Computed values

With r²SCAN, we obtain for tetragonal IrSr2LiO6 [I4/m, No. 87] (remark: the magnetic order is undecided) a magnetic moment per formula unit of 0.00 μB.
With SCAN, we obtain for rhombohedral NiPt [R-3m, No. 166] a magnetic moment per formula unit of 1.17 μB.
Calculations on KGaCl4 [Pnna] with r²SCAN yield a magnetic moment per formula unit of 0.00 μB.
With GGA-PBEsol, we obtain for tetragonal RuCr2 [I4/mmm, No. 139] a magnetic moment per formula unit of 0.00 μB.
Calculations on CoF2 [P42/mnm] with vdW-DF2 (remark: in its own antiferromagnetic order) yield a magnetic moment per formula unit of 0.00 μB.
With r²SCAN, we obtain for monoclinic CdLi6Ge3Te2S8 [C2, No. 5] a magnetic moment per formula unit of 0.00 μB.
Calculations on triclinic YPm15Se8O48 [P1, No. 1] with r²SCAN (remark: 4f moments left out) yield a magnetic moment per formula unit of 0.00 μB.
With r2SCAN+rVV10, we obtain for tetragonal Fe2Pb2OS2F2 [I4/mmm, No. 139] (remark: another spin order may be lower) a magnetic moment per formula unit of 8.00 μB.
With r2SCAN+rVV10, we obtain for Co3FeSe4S4 [C2/m] (remark: another spin order may be lower) a magnetic moment per formula unit of 1.98 μB.
With r²SCAN, we obtain for rhombohedral Sn2PdK6 [R-3m, No. 166] a magnetic moment per formula unit of 0.00 μB.
Calculations on trigonal CO2 (carbon dioxide) [P-3m1, No. 164] with r2SCAN+D4 yield a magnetic moment per formula unit of 0.00 μB.
Calculations on tetragonal Ag2BaSiSe4 [I-42m, No. 121] with HSE yield a magnetic moment per formula unit of 0.00 μB.
With r2SCAN+U, we obtain for RbCrO2 [R-3m] (remark: the magnetic order is undecided) a magnetic moment per formula unit of 3.0 μB.
Calculations on monoclinic Na2PtBr6 (sodium hexabromoplatinate) [P21/c, No. 14] with r2SCAN+rVV10 yield a magnetic moment per formula unit of 0.00 μB.
Calculations on hexagonal In3Ta3O12B2 [P-62m, No. 189] with r2SCAN+rVV10 yield a magnetic moment per formula unit of 0.00 μB.
With r²SCAN, we obtain for trigonal Zr6O2N [P-31m, No. 162] a magnetic moment per formula unit of 0.00 μB.
With r²SCAN, we obtain for trigonal MoWVSe6 [P3m1, No. 156] (remark: another spin order may be lower) a magnetic moment per formula unit of 0.98 μB.
With r2SCAN+rVV10, we obtain for tetragonal Nd4GeS3 [I4/mmm, No. 139] (remark: 4f moments left out) a magnetic moment per formula unit of 0.00 μB.
With r2SCAN+rVV10, we obtain for cubic SnIn4Se4 [Pa-3, No. 205] a magnetic moment per formula unit of 0.00 μB.
Calculations on tetragonal Fe7MnN2 [I4/mmm, No. 139] with rev-vdW-DF2 (remark: not the ground state) yield a magnetic moment per formula unit of 19.47 μB.
Calculations on orthorhombic Ag4NiRh [Pmmm, No. 47] with BLYP yield a magnetic moment per formula unit of 0.48 μB.
With r²SCAN, we obtain for orthorhombic Be3ZnTe4 [Pmn21, No. 31] a magnetic moment per formula unit of 0.00 μB.
Calculations on cubic KRb2SbBr6 [Fm-3m, No. 225] with r²SCAN yield a magnetic moment per formula unit of 0.00 μB.
Calculations on orthorhombic NOF (nitrosyl fluoride) [Pnma, No. 62] with r2SCAN+D4 yield a magnetic moment per formula unit of 0.00 μB.